Calculated properties

According to r²SCAN, Ti2TaZn (P4/mmm, No. 123) has a states at Fermi level with spin-orbit coupling of 0.96 per eV per atom and a cohesive energy with spin-orbit coupling of 4.65 eV/atom.
According to r²SCAN, GaAlBi (P2_1/m, No. 11) has a states at Fermi level with spin-orbit coupling of 0.40 per eV per atom.
At the r²SCAN+rVV10 level, stannite Ag2ZnSnTe4 shows a states at Fermi level with spin-orbit coupling of 0.013 per eV per atom.
At the r²SCAN level, Y2Ni3PtP4 (P-4m2) shows a states at Fermi level with spin-orbit coupling of 0.35 per eV per atom and a cohesive energy with spin-orbit coupling of 5.09 eV/atom.
According to r²SCAN+rVV10, K4Ce3ThS8 (R-3m, No. 166) has a states at Fermi level with spin-orbit coupling of 0.56 per eV per atom.
At the r²SCAN level, RhAu2Zn (P4/mmm, No. 123) shows a states at Fermi level with spin-orbit coupling of 0.52 per eV per atom.
According to r²SCAN, Ca2Pt2Ge3 (Cmcm, No. 63) has a states at Fermi level with spin-orbit coupling of 0.27 per eV per atom.
According to r²SCAN, Hf4AlC2N (P6_3/mmc, No. 194) has a states at Fermi level with spin-orbit coupling of 0.36 per eV per atom and a cohesive energy with spin-orbit coupling of 7.13 eV/atom.
According to r²SCAN, HfFeGa2 (Pnma) has a states at Fermi level with spin-orbit coupling of 0.45 per eV per atom.
At the r²SCAN+rVV10 level, K3Pu3SbS8 (R-3m, No. 166) shows a states at Fermi level with spin-orbit coupling of 0.71 per eV per atom.
According to r²SCAN, CaAu4InGa2 (R-3m, No. 166) has a states at Fermi level with spin-orbit coupling of 0.37 per eV per atom.
According to r²SCAN, Sr2Rh4PtB4 (Fmmm, No. 69) has a states at Fermi level with spin-orbit coupling of 0.09 per eV per atom.
At the r²SCAN+rVV10 level, Rb2Cd3SnP4 (Cm, No. 8) shows a states at Fermi level with spin-orbit coupling of 0.04 per eV per atom.
At the r²SCAN level, Pt2AuAl4 (C2/m, No. 12) shows a states at Fermi level with spin-orbit coupling of 0.30 per eV per atom.
According to r²SCAN, HfRhPtCu (Pmmm) has a states at Fermi level with spin-orbit coupling of 0.15 per eV per atom and a cohesive energy with spin-orbit coupling of 5.92 eV/atom.
At the r²SCAN level, La8Cu2Au (C2/m) shows a states at Fermi level with spin-orbit coupling of 0.78 per eV per atom.
According to r²SCAN, CsNa4Au3F12 (Im-3, No. 204) has a states at Fermi level with spin-orbit coupling of 0.76 per eV per atom.
At the r²SCAN+rVV10 level, TaVSe3 (C2/m, No. 12) shows a states at Fermi level with spin-orbit coupling of 0.17 per eV per atom.
According to r²SCAN, Bi2InO6 (P321, No. 150) has a states at Fermi level with spin-orbit coupling of 0.20 per eV per atom.
At the r²SCAN level, FrOs2O6 (Fd-3m, No. 227) shows a states at Fermi level with spin-orbit coupling of 0.34 per eV per atom.
At the r²SCAN level, Hf3Tc2In (P4/mmm) shows a states at Fermi level with spin-orbit coupling of 0.45 per eV per atom.
According to r²SCAN+rVV10, Y8GeBi3Te4 (R-3m) has a states at Fermi level with spin-orbit coupling of 0.38 per eV per atom.
At the r²SCAN level, Pt2AuSi4 (R-3m, No. 166) shows a states at Fermi level with spin-orbit coupling of 0.23 per eV per atom.
According to r²SCAN, Au4GaSn5 (Immm, No. 71) has a states at Fermi level with spin-orbit coupling of 0.37 per eV per atom.